Simulation summary

Formula	Space group	Case	Theory	Remark	Result
phosphorus trichloride (PCl3)	No. 173	0.5 GPa	rVV10	-	lowest optical phonon at the zone centre (negative if imaginary) 58.01 cm⁻¹
NiV4	No. 12	+3% (001) biaxial strain, out-of-plane dimension fixed	MEAM (force field)	-	lowest optical phonon at the zone centre (negative if imaginary) 142.3 cm⁻¹
YRu2P2	I4/mmm	-	r2SCAN	-	lowest optical phonon at the zone centre (negative if imaginary) 96.16 cm⁻¹
AuNiPd4	No. 123	-	MACE-MPA-0 (machine-learned potential)	-	lowest optical phonon at the zone centre (negative if imaginary) 62.52 cm⁻¹
YLa3O	No. 221	0.5 GPa	LDA	-	lowest optical phonon at the zone centre (negative if imaginary) 88.99 cm⁻¹
TiSc2GeC	No. 123	-	PBEsol	-	lowest optical phonon at the zone centre (negative if imaginary) 110.1 cm⁻¹
C5H10N2O6	No. 4	4 GPa	rVV10	-	lowest optical phonon at the zone centre (negative if imaginary) 75.48 cm⁻¹
Al4BP4Sb	No. 160	3 GPa	r2SCAN	-	lowest optical phonon at the zone centre (negative if imaginary) 45.87 cm⁻¹
InAgPt2	No. 123	-	r2SCAN	-	lowest optical phonon at the zone centre (negative if imaginary) 89.06 cm⁻¹
GaAgMg2Ba	No. 107	-	PBEsol	doubtful: it relaxed to a cell whose proportions differ from the given one's by over 8%	lowest optical phonon at the zone centre (negative if imaginary) 85.64 cm⁻¹
AlIn3N3As	No. 156	-	r2SCAN	-	lowest optical phonon at the zone centre (negative if imaginary) 53.23 cm⁻¹
chalcopyrite silver aluminium sulfide	No. 122	-	PET-OMAD-S (machine-learned potential)	-	lowest optical phonon at the zone centre (negative if imaginary) 34.67 cm⁻¹; mean lattice thermal conductivity at 300 K 1.163 W/(m K); lattice thermal conductivity across the c axis at 300 K 1.169 W/(m K); lattice thermal conductivity along the c axis at 300 K 1.151 W/(m K); mean lattice thermal conductivity at 300 K with a single isotope of each element 1.167 W/(m K)